First-principles data

the zirconium titanium germanide ZrTiGe<sub>2</sub> (Amm2) was studied in DFT-PBEsol, where its unit-cell volume (8 atoms) equals 137.2 Å³ and its volume per atom equals 17.15 Å³.